SrCaSn$_2$O$_6$ (strontium calcium tin oxide) (Fm$\bar{3}$m, cubic) / revTPSS / volume of the unit cell (40 atoms) 536.2 Å³ / volume per atom 13.40 Å³
NbOBr$_2$ (C2, monoclinic) / MACE-MPA-0+D3(BJ) (machine-learned potential) / volume of the unit cell 364.2 Å³ / number of atoms in the cell 16 / volume per atom 22.76 Å³
Ca-Ga-Al compound Ca$_3$Ga$_2$Al$_9$ (Immm, orthorhombic) / r2SCAN / volume of the unit cell (Z = 2) 563.9 Å³
Ca$_2$PtAuP$_2$ (calcium platinum gold phosphide) (P$\bar{6}$m2, hexagonal) / PBEsol / volume of the unit cell (6 atoms) 119.7 Å³